crystal & symmetry & system & method & remark & result \\
\hline
Ti$_2$TaNbO$_8$ (001) surface & Immm & t$_{film}$ = 10.1 Å & SevenNet-0 (machine-learned potential) & - & surface energy σ 0.6 J/m^2 \\
Sn$_6$Ge & P4$_2$/ncm & - & r2SCAN & - & formation enthalpy 0.1 eV per atom \\
BaTb2S4 & Pnma & F on S's site, site 4c at 0.48 0.25 0.28 & HSE06 & 4f levels left out & donor level (+1/0) above E$_v$ 2.55 eV; donor level (+1/0) below E$_c$ 0.03 eV \\
Na2PbGeCl6 & R3 & - & r2SCAN+rVV10 & - & NN Ge–Cl separation 2.49 Å; NN Na–Cl separation 2.69 Å; NN Pb–Cl separation 2.77 Å \\
BaPb$_2$CdBr$_8$ & P2/m & - & r2SCAN+rVV10 & - & mean Bader basin volume V$_{Bader}$ of Ba 28.5 Å3; mean Bader basin volume V$_{Bader}$ of Pb 25.6 Å3; mean Bader basin volume V$_{Bader}$ of Cd 17.3 Å3; mean Bader basin volume V$_{Bader}$ of Br 40.2 Å3 \\
La$_3$Ga$_3$Al$_2$ & Cmcm & - & r2SCAN & - & resistivity–mean free path product along the worst axis 102 ×10⁻¹⁶ Ω m² \\
amorphous Al–Hf–Si–O (17 at.% Al, 12.7 at.% Hf, 6.5 at.% Si and 63.8 at.% O) & - & - & r2SCAN+rVV10 & a learned potential made the glass & average Born dynamical charge of aluminum 2.90 e; average Born dynamical charge of hafnium 4.66 e; average Born dynamical charge of oxygen -2.03 e; average Born dynamical charge of silicon 3.34 e \\
BaMg$_5$Sb$_4$ & P-3m1 & - & HSE06 & - & calculated bandgap energy 0.8 eV \\
NaTlTe$_2$ & P-6m2 & - & r2SCAN+rVV10 & - & 450 nm reflectance 25 %; 550 nm reflectance 22 %; 633 nm reflectance 34 %; 650 nm reflectance 37 % \\
ScZnAlGe$_2$ & P3m1 & - & r2SCAN & - & 4s-projected electron count per Ge site in the occupied bands 1.4; mean energy of the filled germanium 4s states measured from the Fermi level -9.31 eV; 4p-projected electron count per Ge site in the occupied bands 3.5; mean energy of the filled germanium 4p states measured from the Fermi level -3.25 eV \\
HfWO$_5$ & C2/m & - & PBEsol & doubtful & m$_e$* 1.30 m0 \\
Ca2MnWO6 & R3 & - & r2SCAN+U & - & elastic tensor component C$_{11}$ 245 GPa; elastic tensor component C$_{12}$ 120 GPa; elastic tensor component C$_{13}$ 75.7 GPa; elastic tensor component C$_{33}$ 144 GPa; elastic tensor component C$_{44}$ 52.3 GPa; elastic tensor component C$_{14}$ 9.3 GPa \\
CuIn$_2$WO$_4$ & P1 & - & r2SCAN & - & volume 13 Å3/atom \\
L21 HoAg2In & - & - & r2SCAN & - & modulus of elasticity in shear 28.1 GPa; Young's modulus of elasticity 76.3 GPa; Poisson ratio 0.36; density ρ 9.97 g cm⁻³; bulk modulus 88.8 GPa; universal anisotropy index (5G_V/G$_R$ + K$_V$/K$_R$ − 6) 2.8 \\
NiAgSb$_2$ & P-3m1 & - & r2SCAN & - & density of electronic states at ε$_F$ 0.32 per eV per atom \\
Y$_2$NiCoO$_6$ & P2$_1$/c & - & r2SCAN+U & - & lattice vibrational free energy at 50 K 65 meV atom⁻¹; lattice vibrational free energy at 100 K 64 meV atom⁻¹; lattice vibrational free energy at 200 K 57 meV atom⁻¹; lattice vibrational free energy at 298 K 42 meV atom⁻¹; lattice vibrational free energy at 600 K -41 meV atom⁻¹; lattice vibrational free energy at 1000 K -205 meV atom⁻¹ \\